Computed values

compound  space group  system  method  lattice constant a [Å]  lattice constant c [Å]  density [g/cm³]  mean distance to the nearest neighbour [Å]  shortest distance from Sc to its first shell of neighbours [Å]  longest distance from Sc to its first shell of neighbours [Å]
ScAlN2  P4/mmm  +2.4% biaxial strain in the (001) plane  HSE06  3.117  4.246  4.024  2.123  2.123  2.204